Calculated properties

[HSE06 hybrid DFT] Gd₃La₁₃O₂₄ [C2, No. 5]: high-frequency dielectric constant = 3.74, refraction index = 1.93, birefringence δ = 0.003, below-bandgap Fresnel reflectance = 0.101, electronic contribution to the polarizability = 81.4 Å³ per formula unit
[r2SCAN+rVV10] Br₂Cs₂I₂Zn [Ama2, No. 40]: formation energy from the elements = -1.50 eV atom⁻¹
[r2SCAN+rVV10] ClI₂ [C2, No. 5]: electron effective mass mn* (density of states) = 1.4 m_e, NC (300 K) = 4.1e+19 cm⁻³, energy distance from the lowest conduction band to the next = 0.36 eV, effective hole mass = 1.9 m_e, hole density-of-states effective mass = 7.2 m_e, NV (300 K) = 4.8e+20 cm⁻³
[r2SCAN+rVV10] Ag₂Al₂STe₃ [C2, No. 5], self-trapped electron polaron (remark: no self-trapped carrier was found): trapping energy = 0.00 eV
[r2SCAN meta-GGA] NiZn₆ [Cmcm, No. 63]: orbital-resolved DOS at EF for Ni 3d (eV⁻¹ per Ni atom) = 0.37, orbital-resolved DOS at EF for Zn 3d (eV⁻¹ per Zn atom) = 0.006
[r2SCAN+rVV10] film of orthorhombic LaCrO₃(100) on cubic CoAl₂O₄(110): work of separation = 3.15 J m⁻², shortest interatomic distance across the interface = 1.80 Å, interface dipole (ID) = -1.17 eV
[DFT (PBEsol)] MnPd₂Pt₅ [I4/mmm, No. 139]: electron-phonon mass enhancement parameter λ of minority-spin carriers = 0.26, spin-resolved λtr for the minority channel = 0.28
[r2SCAN+rVV10] CaMg₂Sb₂ [P3̄m1, No. 164]: shear modulus of elasticity = 30.2 GPa, Young's modulus = 74.0 GPa, ν = 0.22, volumetric mass density = 3.92 g/cm3, bulk modulus (K) = 44.4 GPa, universal anisotropy index A^U = 0.09; vs experiment: density = 3.95 g/cm³ (Al2CaSi2 type, direct density measurement)
[r2SCAN+U] O₆Ra₂ScU [Fm3̄m, No. 225]: ΔE_hull = 0.0 meV per atom, volumetric mass density = 8.69 g/cm3
[r2SCAN+U+rVV10] Bi₂Ni₂O₅ [P1̄, No. 2]: largest atomic magnetic moment = 1.66 μB, magnetization = 0.00 T, energy change from FM to the most stable non-FM ordering = -86 meV per magnetic atom
[DFT (PBEsol)] Na4SeS3 [P3m1]: volumetric mass density = 2.482 g/cm3, avg. NN distance rNN = 2.558 Å, lattice constant a = 4.506 Å, lattice parameter c = 10.16 Å, average distance from Se to the nearest atom = 2.312 Å, average distance from S to the nearest atom = 2.209 Å
[r2SCAN meta-GGA] GeIrNi₂ [P4/mmm, No. 123]: ħω_p (intraband, unscreened) = 3.44 eV, minimum unscreened ħω_p over polarizations = 3.11 eV, lowest plasmon excitation energy = 18.63 eV, plasmonic quality factor −ε1/ε2 at 633 nm = 0.10, solar absorptance at zero transmittance = 37 %, luminous transmittance of a 10 nm thick film = 16 %